First-principles data

## Mn₃Si [P6₃/mmc, hexagonal]
PBEsol results
remark: not the ground state
unit cell volume: 87.48 Å³
number of atoms in the cell: 8

## TiWSi₂O₈ [Imm2, orthorhombic]
SOGGA results
remark: doubtful
unit cell volume (Z = 2): 222.3 Å³

## RbScOF₂ [I4/mmm, tetragonal]
PBE results
unit cell volume: 612.0 Å³
number of atoms in the cell: 40

## TaSi [Cmmm, orthorhombic]
PBE results
unit cell volume (Z = 2): 63.32 Å³

## Ag2CdSiSe4 [Fmm2]
MACE-MPA-0 (machine-learned potential) results
unit cell volume: 854.8 Å³
number of formula units Z: 4

## Ag
r²SCAN results
unit cell volume (4 atoms): 69.15 Å³
volume per atom: 17.29 Å³

## CuCdAlTe₃ [I4̄2d, tetragonal]
r²SCAN+rVV10 results
unit cell volume: 1410 Å³
number of atoms in the cell: 48
volume per atom: 29.37 Å³

## LaCoNi [P6̄m2, hexagonal]
r²SCAN results
unit cell volume (Z = 1): 58.20 Å³

## Ta3Mg [Pm-3n]
PBEsol results
unit cell volume: 142.9 Å³
number of atoms in the cell: 8

## Ir4Sn3Pb5 [P-43m]
PET-MAD-S 1.6 (machine-learned potential) results
unit cell volume (12 atoms): 280.7 Å³

## Sc₄PtNi₂Sn [R3̄m, rhombohedral]
HSEsol results
unit cell volume (hexagonal axes): 419.0 Å³
number of atoms in the cell: 24

## InAu₂Sb [P4/mmm, tetragonal]
r²SCAN results
unit cell volume (Z = 1): 92.02 Å³